Simulation summary

According to r2SCAN, F2KO8RbSe2 (space group P1) ((010)-plane biaxial strain: -3%) has an energy relative to the unstrained structure of 5.076 meV/atom and a mean in-plane normal stress in the tension-positive convention of -1.449 GPa.
At the r2SCAN level, InZn5 (space group Cmmm) shows an energy width ΔE of the hyperbolic window of 0.00 eV and a mean imaginary part of the interband dielectric function from 800 to 2500 nm of 13.
According to r2SCAN+rVV10, F-43m BP(100) on C2/c Lu2SiO5(10-1), fit 2 has a smallest cross-interface atomic separation of 1.40 Å.
At the r2SCAN+D4 level, K3NaO2 (space group P-4m2) shows a computed energy band gap of 2.0 eV.
According to r2SCAN, YWN3 (space group Cmcm) (at 600 K) has a median group velocity of heat-carrying phonons along the direction of highest thermal conductivity of 2.7 km/s and a median lifetime of phonons carrying heat along the best-conducting direction of 6.5 ps.
At the r2SCAN with HSE06 band edges level, O on N's site in beta-TaON (space group P21/c) (remark: further charges may be stable) shows a transition level ε(+1/0) measured from the VBM of 3.10 eV and a transition level ε(+1/0) measured down from the CBM of 0.02 eV.
According to r2SCAN, InSn3Y2(010) surface (space group Cmmm) has a γ_surf of 0.8 J m⁻².
According to HSE06 + spin-orbit coupling, holes in CaSc2O4 (space group Pnma) has a maximum PF/τ at 300 K of 9.7 ×10¹⁰ W/(m K² s), a maximum PF/τ at 600 K of 24 ×10¹⁰ W/(m K² s) and a maximum PF/τ at 900 K of 34 ×10¹⁰ W/(m K² s).
According to r2SCAN+U, LaNp2O6 (space group P-1) has a magnetisation μ_0M of 0.47 T.
At the r2SCAN+rVV10 level, C4H12Cu2F4N2O4 (space group C2/c) shows a rate of change of the band gap with pressure of -47.3 meV/GPa, a computed band gap volume deformation potential of 0.78 eV, a computed V(∂E_g^dir/∂V) of 0.85 eV, a volume dependence of the magnetic moment, ∂ln m/∂ln V of -0.03 and a bulk modulus B of 16.4 GPa.
At the r2SCAN level, B2InIr2(105) surface (space group I4/mmm) shows an E_vac − E_F of 4.5 eV.
According to r2SCAN + spin-orbit coupling, BiAsTe3 (space group P21/m) (remark: The undoped crystal's own electrons and holes change the coefficient by 10 μV/K or more up to 10¹⁸ per cm³ at 300 K, up to 10²⁰ at 600 K and up to 10²⁰ at 900 K, and the second set's often at heavier doping and lower temperature too. Those values, of which some even have their sign reversed, hang on the gap, and on giving electrons and holes the same relaxation time. r2SCAN usually makes a gap too narrow. HSE06 gives these bands a gap of 0.40 eV) has an intrinsic electron or hole concentration at 300 K of 1.8e+17 cm⁻³, an intrinsic electron or hole concentration at 600 K of 9.3e+18 cm⁻³ and an intrinsic electron or hole concentration at 900 K of 4.6e+19 cm⁻³.